Calculations on Sn3Si11C2 (#8) with PBE yield a cell volume (32 atoms) of 647.8 Å³.

With r2SCAN, we obtain for Ir5Pd (P-3m1) a volume of the unit cell of 86.26 Å³ and a number of formula units Z of 1.

With PBEsol, we obtain for Ti3W3Au2 (R32) a cell volume (hexagonal axes) of 379.6 Å³ and a number of formula units Z of 3.

With r2SCAN, we obtain for FeTa2B2 (#127) a unit cell volume (10 atoms) of 112.6 Å³.